TaSc4C4 (C2/m) by r2SCAN meta-GGA (remark: the magnetic order is undecided) => magnetic moment per formula unit 1.01 μB
K3H (P-3m1) by r2SCAN+rVV10 => total magnetic moment per formula unit 0.00 μB
KSrFe4As4 (P4/mmm) by r2SCAN meta-GGA => total magnetic moment 0.00 μB/formula unit
barium silicofluoride (R-3m) by r2SCAN meta-GGA => total magnetic moment per formula unit 0.00 Bohr magnetons